Simulation summary

Formula & Space group & Functional & Result \\
\hline
InSn$_{2}$Se$_{4}$ & I$\bar{4}$2d, No. 122 & r2SCAN+rVV10 & reflectance dip wavelength 460 nm; dip reflectivity R$_{dip}$ 32 % \\
NiMnIO$_{6}$ & C2/c, No. 15 & r2SCAN+U & energy above the hull (EAH) 79 meV per atom; mass density 5.79 g cm⁻³; heat of formation with spin-orbit effects included -0.990 eV atom⁻¹ \\